DFT results

According to HSE06 hybrid DFT, B substituting for Al (BAl) in non-crystalline Al$_2$MgO$_4$ (remark: this method missed its lab check; a learned potential made the glass; only 2 of 6 sites gave a value) has a σ of the vertical level E − E$_V$ over sites, q = +1 → 0 of 0.21 eV.